{"formula": "In₄RbI₅", "sg": "I4/m", "xc": "r2SCAN+rVV10", "cell volume V (20 atoms) [Å³]": 848.2, "volume per atom [Å³]": 42.41}